Computed values

hexagonal Sr2PdIn3 in P63/mmc, No. 194 | DFT-r2SCAN (remark: metallic, and in good metals electrons carry most of the heat) | B/G: 1.74 | longitudinal sound velocity vL: 3.67 km/s | S-wave velocity VS: 2.09 km/s | mean sound speed: 2.32 km/s | ΘD: 233 K | minimum lattice thermal conductivity: 0.50 W/(m·K)
monoclinic Ba2V(BO3)2 in C2/m, No. 12 | r2SCAN+U | B/G: 3.04 | longitudinal sound velocity vL: 5.10 km/s | S-wave velocity VS: 2.44 km/s | mean sound speed: 2.74 km/s | ΘD: 350 K | minimum lattice thermal conductivity: 1.0 W/(m·K)
monoclinic CsHSO4 in P21/c, No. 14 | DFT-r2SCAN | B/G: 2.29 | longitudinal sound velocity vL: 2.92 km/s | S-wave velocity VS: 1.53 km/s | mean sound speed: 1.71 km/s | ΘD: 201 K | minimum lattice thermal conductivity: 0.52 W/(m·K)
metascolecite (CaAl2Si3O10·2H2O) | DFT-r2SCAN | B/G: 1.76 | longitudinal sound velocity vL: 6.60 km/s | S-wave velocity VS: 3.75 km/s | mean sound speed: 4.17 km/s | ΘD: 533 K | minimum lattice thermal conductivity: 1.4 W/(m·K)
orthorhombic Sr2LaCu3O7 in Pmmm, No. 47 | DFT-r2SCAN (remark: metallic, and in good metals electrons carry most of the heat) | B/G: 2.41 | longitudinal sound velocity vL: 5.84 km/s | S-wave velocity VS: 3.02 km/s | mean sound speed: 3.38 km/s | ΘD: 428 K | minimum lattice thermal conductivity: 1.2 W/(m·K)
V4C2P in Cmcm | DFT-r2SCAN (remark: metallic, and in good metals electrons carry most of the heat) | B/G: 2.12 | longitudinal sound velocity vL: 8.44 km/s | S-wave velocity VS: 4.54 km/s | mean sound speed: 5.07 km/s | ΘD: 686 K | minimum lattice thermal conductivity: 2.0 W/(m·K)
hexagonal LaZnGe in P63/mmc, No. 194 | DFT-r2SCAN (remark: metallic, and in good metals electrons carry most of the heat) | B/G: 1.33 | longitudinal sound velocity vL: 4.84 km/s | S-wave velocity VS: 2.97 km/s | mean sound speed: 3.28 km/s | ΘD: 342 K | minimum lattice thermal conductivity: 0.74 W/(m·K)
V3Mo2Ru in Cmmm | DFT-r2SCAN (remark: metallic, and in good metals electrons carry most of the heat) | B/G: 2.43 | longitudinal sound velocity vL: 6.63 km/s | S-wave velocity VS: 3.42 km/s | mean sound speed: 3.83 km/s | ΘD: 473 K | minimum lattice thermal conductivity: 1.3 W/(m·K)
monoclinic CoRh6Zn in C2/m, No. 12 | DFT-r2SCAN (remark: metallic, and in good metals electrons carry most of the heat) | B/G: 2.07 | longitudinal sound velocity vL: 5.90 km/s | S-wave velocity VS: 3.19 km/s | mean sound speed: 3.56 km/s | ΘD: 447 K | minimum lattice thermal conductivity: 1.2 W/(m·K)
monoclinic CaInSn2Te4 in P2/m, No. 10 | r2SCAN+rVV10 (remark: metallic, and in good metals electrons carry most of the heat) | B/G: 2.17 | longitudinal sound velocity vL: 3.50 km/s | S-wave velocity VS: 1.87 km/s | mean sound speed: 2.09 km/s | ΘD: 197 K | minimum lattice thermal conductivity: 0.40 W/(m·K)
tetragonal Sr2MnZn3Ge4 in P-4m2, No. 115 | DFT-r2SCAN (remark: metallic, and in good metals electrons carry most of the heat) | B/G: 1.55 | longitudinal sound velocity vL: 4.56 km/s | S-wave velocity VS: 2.68 km/s | mean sound speed: 2.97 km/s | ΘD: 324 K | minimum lattice thermal conductivity: 0.74 W/(m·K)
monoclinic Pd4Pt2Zn in C2/m, No. 12 | DFT-r2SCAN (remark: metallic, and in good metals electrons carry most of the heat) | B/G: 3.52 | longitudinal sound velocity vL: 4.43 km/s | S-wave velocity VS: 2.01 km/s | mean sound speed: 2.26 km/s | ΘD: 275 K | minimum lattice thermal conductivity: 0.78 W/(m·K)